Simulation summary

Y4MnSe7 [#8] | HSE06 | computed VBM–CBM gap 1.35 eV
Sm2(CN2)3 [#12] | DD-RSH-CAM (remark: 4f levels left out) | computed VBM–CBM gap 4.51 eV